C21H13ClO in P-1 was studied in r2SCAN+rVV10, where its electrons per atom (filled shells, C 2p) equals 2.8, its band centre from the valence band top (filled shells, C 2p) equals -4.91 eV, its electrons per atom (filled shells, H 1s) equals 0.7, its band centre from the valence band top (filled shells, H 1s) equals -5.93 eV, its electrons per atom (filled shells, O 2p) equals 4.6 and its band centre from the valence band top (filled shells, O 2p) equals -3.15 eV.
Within WC, YZr2N3 in I4/mmm (-1% biaxial strain in the (001) plane) is found to have a volume of 12 Å³/atom.
Within r²SCAN, IrPtZn6 in Pmm2 is found to have a permittivity at 633 nm (ε1) of -8.1 and a permittivity at 633 nm (ε2) of 19.
Within r2SCAN+rVV10, ordered Cs0.5Na0.5F in Cmcm is found to have a density of 4.01 g/cm³, an energy above competing phases of 67 meV/atom and a cohesive energy of 3.80 eV/atom.
Within r2SCAN+rVV10, Ag2Cl6KSc in R3 is found to have a hole mass (in the ab plane) of 2.5 m_e and a hole mass (along c) of 1.7 m_e.
Within r2SCAN with HSE06 band edges, aluminum incorporated on the zirconium sublattice (Al_Zr) in Ca3HfN6Zr2 in C2/m (at the chemical potential limit most favorable to the defect) is found to have a formation energy with Fermi level at valence band top (charge +3) of 2.11 eV, a formation energy with Fermi level at valence band top (charge +2) of 2.52 eV, a formation energy with Fermi level at valence band top (charge +1) of 3.41 eV and a formation energy with Fermi level at valence band top (charge -1) of 3.02 eV.
LaMoO4 in C2/c (at T = 600 K) was studied in r2SCAN+U, where its lattice thermal conductivity (a) equals 1.9 W/(m K), its lattice thermal conductivity (b) equals 1.6 W/(m K) and its lattice thermal conductivity (c) equals 2.0 W/(m K).
Co15FeNi4 in P4/mmm was studied in GGA-PBEsol, where its density of states within about 0.4 eV of the Fermi level equals 1.112 states/eV per atom, its spin polarisation near the Fermi level equals -60.06 % and its largest spin moment on one atom equals 2.466 μB.